Simulation summary

Task: estimate the r²SCAN+rVV10 result for amorphous Si95P5 oxide (remark: a learned potential made the glass; this method failed its lab check; its conductivities tend to be low).
Answer: harmonic Allen-Feldman heat conductivity at 300 K 0.898 W/(m·K) and Dth at 300 K 0.549 mm²/s

Q: What does r²SCAN+rVV10 give for melt-quenched amorphous (TiO2)0.88(SrO)0.12 (remark: a learned potential made the glass; this method failed its lab check; its conductivities tend to be low)?
A: The harmonic Allen-Feldman heat conductivity at 300 K is 1.11 W/(m·K) and the Dth at 300 K is 0.429 mm²/s.

Q: What does r²SCAN+rVV10 give for melt-quenched amorphous Sb43Se57 (remark: a learned potential made the glass; this method failed its lab check; its conductivities tend to be low)?
A: The harmonic Allen-Feldman heat conductivity at 300 K is 0.195 W/(m·K) and the Dth at 300 K is 0.148 mm²/s.

Q: What does r²SCAN+rVV10 give for melt-quenched amorphous (HfO2)0.798(Al2O3)0.124(TiO2)0.079 (remark: a learned potential made the glass; this method failed its lab check; its conductivities tend to be low)?
A: The harmonic Allen-Feldman heat conductivity at 300 K is 0.852 W/(m·K) and the Dth at 300 K is 0.336 mm²/s.

Task: estimate the r²SCAN+rVV10 result for melt-quenched amorphous Ca0.4Si0.38Al0.22O0.857N0.422 (remark: a learned potential made the glass; this method failed its lab check; its conductivities tend to be low).
Answer: harmonic Allen-Feldman heat conductivity at 300 K 0.933 W/(m·K) and Dth at 300 K 0.440 mm²/s

Q: What does r²SCAN+rVV10 give for melt-quenched amorphous (Al2O3)0.71(P2O5)0.29 (remark: a learned potential made the glass; this method failed its lab check; its conductivities tend to be low)?
A: The harmonic Allen-Feldman heat conductivity at 300 K is 1.08 W/(m·K) and the Dth at 300 K is 0.500 mm²/s.

Q: What does r²SCAN+rVV10 give for melt-quenched amorphous (Al2O3)0.442(ZnO)0.295(Na2O)0.109(SiO2)0.155 (remark: a learned potential made the glass; this method failed its lab check; its conductivities tend to be low)?
A: The harmonic Allen-Feldman heat conductivity at 300 K is 1.01 W/(m·K) and the Dth at 300 K is 0.426 mm²/s.

Q: What does r²SCAN+rVV10 give for melt-quenched amorphous As30Te20Se50 (at.%) (remark: a learned potential made the glass; this method failed its lab check; its conductivities tend to be low)?
A: The harmonic Allen-Feldman heat conductivity at 300 K is 0.145 W/(m·K) and the Dth at 300 K is 0.112 mm²/s.

Task: estimate the r²SCAN+rVV10 result for melt-quenched amorphous Sb8Te82Se10 (remark: a learned potential made the glass; this method failed its lab check; its conductivities tend to be low).
Answer: harmonic Allen-Feldman heat conductivity at 300 K 0.150 W/(m·K) and Dth at 300 K 0.131 mm²/s

Task: estimate the r²SCAN+rVV10 result for melt-quenched amorphous (SnO2)0.377(In2O3)0.182(ZrO2)0.325(Ga2O3)0.117 (remark: a learned potential made the glass; this method failed its lab check; its conductivities tend to be low).
Answer: harmonic Allen-Feldman heat conductivity at 300 K 0.875 W/(m·K) and Dth at 300 K 0.351 mm²/s

Q: What does r²SCAN+rVV10 give for melt-quenched amorphous Ge20Sb7Te23S50 (remark: a learned potential made the glass; this method failed its lab check; its conductivities tend to be low)?
A: The harmonic Allen-Feldman heat conductivity at 300 K is 0.154 W/(m·K) and the Dth at 300 K is 0.123 mm²/s.

Q: What does r²SCAN+rVV10 give for amorphous Si87K13 oxide (remark: a learned potential made the glass; this method failed its lab check; its conductivities tend to be low)?
A: The harmonic Allen-Feldman heat conductivity at 300 K is 0.806 W/(m·K) and the Dth at 300 K is 0.500 mm²/s.

Task: estimate the r²SCAN+rVV10 result for melt-quenched amorphous (Al2O3)0.429(HfO2)0.571 (remark: a learned potential made the glass; this method failed its lab check; its conductivities tend to be low).
Answer: harmonic Allen-Feldman heat conductivity at 300 K 0.970 W/(m·K) and Dth at 300 K 0.384 mm²/s

Q: What does r²SCAN+rVV10 give for melt-quenched amorphous Sb16Te64Se20 (remark: a learned potential made the glass; this method failed its lab check; its conductivities tend to be low)?
A: The harmonic Allen-Feldman heat conductivity at 300 K is 0.151 W/(m·K) and the Dth at 300 K is 0.129 mm²/s.

Q: What does r²SCAN+rVV10 give for amorphous Si5Te49Se46 (remark: a learned potential made the glass; this method failed its lab check; its conductivities tend to be low)?
A: The harmonic Allen-Feldman heat conductivity at 300 K is 0.133 W/(m·K) and the Dth at 300 K is 0.112 mm²/s.

Task: estimate the r²SCAN+rVV10 result for melt-quenched amorphous (Al2O3)0.333(HfO2)0.667 (remark: a learned potential made the glass; this method failed its lab check; its conductivities tend to be low).
Answer: harmonic Allen-Feldman heat conductivity at 300 K 0.910 W/(m·K) and Dth at 300 K 0.357 mm²/s

Task: estimate the r²SCAN+rVV10 result for amorphous C53Si47 at 2.406 g/cm³ (remark: a learned potential made the glass; the glass is under strong stress; this method failed its lab check; its conductivities tend to be low).
Answer: harmonic Allen-Feldman heat conductivity at 300 K 1.12 W/(m·K) and Dth at 300 K 0.594 mm²/s

Task: estimate the r²SCAN+rVV10 result for melt-quenched amorphous (HfO2)0.72(Al2O3)0.22(ZrO2)0.061 (remark: a learned potential made the glass; this method failed its lab check; its conductivities tend to be low).
Answer: harmonic Allen-Feldman heat conductivity at 300 K 0.862 W/(m·K) and Dth at 300 K 0.339 mm²/s

Task: estimate the r²SCAN+rVV10 result for amorphous Ge87Si13 oxide (remark: a learned potential made the glass; this method failed its lab check; its conductivities tend to be low).
Answer: harmonic Allen-Feldman heat conductivity at 300 K 0.566 W/(m·K) and Dth at 300 K 0.320 mm²/s

Q: What does r²SCAN+rVV10 give for melt-quenched amorphous Sn5Ge50Sb10Te35 (remark: a learned potential made the glass; this method failed its lab check; its conductivities tend to be low)?
A: The harmonic Allen-Feldman heat conductivity at 300 K is 0.177 W/(m·K) and the Dth at 300 K is 0.130 mm²/s.

Q: What does r²SCAN+rVV10 give for melt-quenched amorphous Si0.72La0.28O0.429N0.954 (remark: a learned potential made the glass; this method failed its lab check; its conductivities tend to be low)?
A: The harmonic Allen-Feldman heat conductivity at 300 K is 0.805 W/(m·K) and the Dth at 300 K is 0.407 mm²/s.

Task: estimate the r²SCAN+rVV10 result for amorphous 67.8TiO2·9.3Bi2O3·23TeO2 (remark: a learned potential made the glass; this method failed its lab check; its conductivities tend to be low).
Answer: harmonic Allen-Feldman heat conductivity at 300 K 0.782 W/(m·K) and Dth at 300 K 0.334 mm²/s

Q: What does r²SCAN+rVV10 give for melt-quenched amorphous (HfO2)0.468(La2O3)0.213(Al2O3)0.206(SiO2)0.113 (remark: a learned potential made the glass; this method failed its lab check; its conductivities tend to be low)?
A: The harmonic Allen-Feldman heat conductivity at 300 K is 0.743 W/(m·K) and the Dth at 300 K is 0.329 mm²/s.

Task: estimate the r²SCAN+rVV10 result for melt-quenched amorphous Ge38As28Se34 (remark: a learned potential made the glass; this method failed its lab check; its conductivities tend to be low).
Answer: harmonic Allen-Feldman heat conductivity at 300 K 0.202 W/(m·K) and Dth at 300 K 0.134 mm²/s